1. Mn11ZnO16 (C222, no. 21): r2SCAN+U VBM offset between the two spin channels 0.08 eV, width of the fully spin-polarized energy window above the CBM 0.00 eV
2. ordered Na0.5Li0.5YbF4 (Cmcm, no. 63): r2SCAN VBM offset between the two spin channels 1.00 eV, width of the fully spin-polarized energy window above the CBM 5.40 eV